Computed values

With GGA-PBEsol, we obtain for Al4PAs3 (Pm) a lowest optical phonon at the zone centre (negative if imaginary) of 68.78 cm⁻¹, a mean electronic relative permittivity of 9.272, a mean linear thermal expansion coefficient at 300 K of 3.683 10⁻⁶/K, a mean Grüneisen parameter at 300 K of 0.515, a heat capacity at constant pressure at 300 K of 174.40 J/(mol K) and an entropy at 298.15 K of 207.52 J/(mol K).

With GGA-PBEsol, we obtain for TaAs2 (C2/m) a lowest optical phonon at the zone centre (negative if imaginary) of 123.8 cm⁻¹, a mean linear thermal expansion coefficient at 300 K of 6.638 10⁻⁶/K, a mean Grüneisen parameter at 300 K of 1.325, a heat capacity at constant pressure at 300 K of 70.50 J/(mol K) and an entropy at 298.15 K of 91.29 J/(mol K).

Calculations on β-ZrSi (Cmcm) with PET-OMAD-S (machine-learned potential) yield a lowest optical phonon at the zone centre (negative if imaginary) of 150.9 cm⁻¹, a mean linear thermal expansion coefficient at 300 K of 8.428 10⁻⁶/K, a mean Grüneisen parameter at 300 K of 1.589, a heat capacity at constant pressure at 300 K of 44.52 J/(mol K) and an entropy at 298.15 K of 49.16 J/(mol K). In experiments on ZrSi (phase not stated), the linear thermal expansion coefficient is 8.3 10⁻⁶/K.

With DFT-LDA, we obtain for MgNi2Al (Fm-3m) a lowest optical phonon at the zone centre (negative if imaginary) of 167.5 cm⁻¹, a mean linear thermal expansion coefficient at 300 K of 12.62 10⁻⁶/K, a mean Grüneisen parameter at 300 K of 1.792, a heat capacity at constant pressure at 300 K of 92.24 J/(mol K) and an entropy at 298.15 K of 104.84 J/(mol K).